Q: What does PBEsol give for Ta<sub>2</sub>HfAsP<sub>2</sub> (space group Amm2, No. 38) (lattice parameters set to Ta<sub>2</sub>NbAsP<sub>2</sub> values)?
A: The electron-phonon coupling constant λ is 0.422 and the mean free path of electrons at 300 K is 3.664 nm.